First-principles data

Compound; Space group; Case; Method; Result
ZrTi2AgN; P4/mmm; +2% uniaxial strain along [110], other dimensions held; DFT-HSE06; calculated energy gap 0.00 eV
tetragonal Ca5Au2Cd; I4/mcm, tetragonal; -; DFT-r2SCAN; "volume-specific absorption cross-section σ_abs/V of a small sphere in H₂O (400–700 nm) 61 μm²/μm³; volume-specific absorption cross-section σ_abs/V of a small sphere in H₂O (700–1350 nm) 4.9 μm²/μm³"